- AgGaSiO5 (#3): DFT (r2SCAN) D_calc 3.64 g/cm3, formation energy with respect to competing phases 82 meV/atom, E_coh 4.84 eV per atom
- Ba2Zn15Al2 (R-3m): DFT (r2SCAN) number of electrons in occupied 5p states per Ba atom 6.0, centre of gravity of the occupied Ba 5p states with respect to the Fermi energy -13.18 eV, number of electrons in occupied 3d states per Zn atom 10, centre of gravity of the occupied Zn 3d states with respect to the Fermi energy -7.63 eV, number of electrons in occupied 3p states per Al atom 3.3, centre of gravity of the occupied Al 3p states with respect to the Fermi energy -3.65 eV
- NaLa5S8 (I-4): DFT (r2SCAN) energy above the convex hull 0.0 meV/atom, E_coh 5.58 eV per atom, D_calc 4.82 g/cm3
- BeCd3S4 (#121), ε_[110] = +1%, uniaxial: hybrid DFT (HSE06) electron effective mass m* 0.21 m_0
- NbNi2 (#63): LDA (VWN) density of states N(E) averaged over approximately E_F ± 0.4 eV 0.674 states/eV per atom
- Ba2AuN (#166): r2SCAN+rVV10 m_e* (DOS) 0.63 m_0, effective density of states for electrons at T = 300 K 1.3e+19 per cm³, ΔE to next CB 0.93 eV, m_h 0.62 m_0, hole density-of-states effective mass 2.8 m_0, 300 K effective density of valence-band states N_V 1.2e+20 per cm³
- Ge2TeSe (#6), hole transport: r2SCAN with spin–orbit coupling (remark: The undoped crystal's own electrons and holes change the coefficient by 10 μV/K or more up to 10¹⁸ per cm³ at 300 K, up to 10¹⁹ at 600 K and up to 10²⁰ at 900 K, and the second set's often at heavier doping and lower temperature too. Those values hang on the gap, and on giving electrons and holes the same relaxation time. r2SCAN usually makes a gap too narrow. HSE06 gives these bands a gap of 0.11 eV) peak thermoelectric power factor per relaxation time at 300 K for a thermopower magnitude of 100 μV/K or more 13 ×10¹⁰ W/(m K² s)
- Cs16ClF15 (#225), (3 2 1) face: DFT (r2SCAN) (remark: perhaps lowered by a distortion) E_surf 0.19 J/m²